{"compound": "Ta5Pd intermetallic", "space_group": "Cmmm", "method": "r2SCAN", "modulus of rigidity [GPa]": 65.1, "Young's modulus [GPa]": 177, "Poisson ratio": 0.36, "density ρ [g/cc]": 16.1, "B [GPa]": 208, "A^U": 0.23}
{"compound": "Rh2CuIn", "space_group": "Fm-3m", "method": "r2SCAN", "computed E_g [eV]": 0.00}